Task: estimate the HSE06+SOC result for hole carriers in AgAlSnS₄ in Imma, #74.
Answer: Seebeck coefficient (1e+18 cm⁻³ doping, 300 K) 677 uV/K, Seebeck coefficient (1e+19 cm⁻³ doping, 300 K) 479 uV/K, Seebeck coefficient (1e+20 cm⁻³ doping, 300 K) 284 uV/K and Seebeck coefficient (1e+21 cm⁻³ doping, 300 K) 105 uV/K

Q: What does HSE06+SOC give for free carriers (electrons) in Sr₂SnO₄ in Cmce, #64?
A: The Seebeck coefficient (1e+18 cm⁻³ doping, 300 K) is -370 uV/K, the Seebeck coefficient (1e+19 cm⁻³ doping, 300 K) is -183 uV/K and the Seebeck coefficient (1e+20 cm⁻³ doping, 300 K) is -54 uV/K.

Task: estimate the r2SCAN+SOC result for free carriers (electrons) in Bi₂Se₂S in R3m, #160 (remark: The undoped crystal's own electrons and holes change the coefficient by 10 μV/K or more up to 10¹⁹ per cm³ at 600 K and up to 10¹⁹ at 900 K, and the second set's often at heavier doping and lower temperature too. Those values hang on the gap, and on giving electrons and holes the same relaxation time. r2SCAN usually makes a gap too narrow. HSE06 gives these bands a gap of 0.38 eV).
Answer: Seebeck coefficient (1e+18 cm⁻³ doping, 300 K) -294 uV/K, Seebeck coefficient (1e+19 cm⁻³ doping, 300 K) -126 uV/K and Seebeck coefficient (1e+20 cm⁻³ doping, 300 K) -48 uV/K

Q: What does r2SCAN+SOC give for hole carriers in Ba₂SrTe₃ in P-3m1, #164?
A: The Seebeck coefficient (1e+18 cm⁻³ doping, 300 K) is 475 uV/K, the Seebeck coefficient (1e+19 cm⁻³ doping, 300 K) is 281 uV/K, the Seebeck coefficient (1e+20 cm⁻³ doping, 300 K) is 114 uV/K and the Seebeck coefficient (1e+21 cm⁻³ doping, 300 K) is 27 uV/K.

Q: What does r2SCAN+SOC give for free carriers (electrons) in ordered CuIn₀.₅Ga₀.₅Te₂ in I-4, #82 (remark: The undoped crystal's own electrons and holes change the coefficient by 10 μV/K or more up to 10¹⁸ per cm³ at 900 K, and the second set's often at heavier doping and lower temperature too. Those values hang on the gap, and on giving electrons and holes the same relaxation time. r2SCAN usually makes a gap too narrow. HSE06 gives these bands a gap of 1.00 eV)?
A: The Seebeck coefficient (1e+18 cm⁻³ doping, 300 K) is -163 uV/K, the Seebeck coefficient (1e+19 cm⁻³ doping, 300 K) is -89 uV/K and the Seebeck coefficient (1e+20 cm⁻³ doping, 300 K) is -75 uV/K.

Task: estimate the HSE06+SOC result for hole carriers in Ge₃Sb₂O₉ in P6₃/m, #176.
Answer: Seebeck coefficient (1e+18 cm⁻³ doping, 300 K) 551 uV/K, Seebeck coefficient (1e+19 cm⁻³ doping, 300 K) 354 uV/K and Seebeck coefficient (1e+20 cm⁻³ doping, 300 K) 169 uV/K

Task: estimate the HSE06+SOC result for hole carriers in CaPdF₆ in R-3, #148 (remark: The holes are so heavy that they may hop rather than move in bands, which the calculation assumes).
Answer: Seebeck coefficient (1e+18 cm⁻³ doping, 300 K) 838 uV/K, Seebeck coefficient (1e+19 cm⁻³ doping, 300 K) 639 uV/K, Seebeck coefficient (1e+20 cm⁻³ doping, 300 K) 441 uV/K and Seebeck coefficient (1e+21 cm⁻³ doping, 300 K) 241 uV/K

Task: estimate the r2SCAN+SOC result for holes in MnP4 in Cc (remark: The undoped crystal's own electrons and holes change the coefficient by 10 μV/K or more up to 10¹⁸ per cm³ at 600 K and up to 10¹⁹ at 900 K, and the second set's often at heavier doping and lower temperature too. Those values hang on the gap, and on giving electrons and holes the same relaxation time. r2SCAN usually makes a gap too narrow. HSE06 gives these bands a gap of 1.70 eV).
Answer: Seebeck coefficient (1e+18 cm⁻³ doping, 300 K) 558 uV/K, Seebeck coefficient (1e+19 cm⁻³ doping, 300 K) 360 uV/K, Seebeck coefficient (1e+20 cm⁻³ doping, 300 K) 174 uV/K and Seebeck coefficient (1e+21 cm⁻³ doping, 300 K) 63 uV/K